First-principles data

formula & symmetry & functional & result \\
\hline
As$_{2}$GaTi$_{6}$ & P-62m, No. 189 & PET-OMat-S (machine-learned potential) & unit cell volume 147.3 Å³; number of atoms in the cell 9 \\
ClHf & R-3m, No. 166 & PBE+D3(BJ) & unit cell volume (hexagonal axes, 12 atoms) 256.9 Å³ \\